Q: What does DFT (r2SCAN) give for BaGd2O4 (Pnma)?
A: The MFP below which phonons contribute 50% of κ_lat at 300 K (r²SCAN, BTE) is 27.2 nm and the 4-phonon to total scattering rate ratio for heat-carrying modes (phonon BTE, r2SCAN, 300 K) is 6.2 %.

Q: What does DFT (r2SCAN) give for Ag2FeSnS4 (I-42m)?
A: The MFP below which phonons contribute 50% of κ_lat at 300 K (r²SCAN, BTE) is 19.2 nm and the 4-phonon to total scattering rate ratio for heat-carrying modes (phonon BTE, r2SCAN, 300 K) is 31.8 %.